Computed values

According to r2SCAN+D3(BJ), Al<sub>2</sub>Se<sub>5</sub> (C2/m, #12) has a volume of the conventional unit cell of 348.7 Å³, a number of atoms in the cell of 14 and a volume per atom of 24.91 Å³.

At the SevenNet-0 (machine-learned potential) level, corundum-type Ta<sub>2</sub>Mg<sub>4</sub>O<sub>9</sub> shows a volume of the conventional unit cell of 334.1 Å³ and a number of formula units Z of 2.

At the PBEsol level, MoLa<sub>6</sub>O<sub>12</sub> (R-3, #148) shows a cell volume (hexagonal axes, Z = 3) of 889.4 Å³.

According to SOGGA, NiTiGe (Pnma, #62) has a volume of the conventional unit cell (12 atoms) of 160.8 Å³.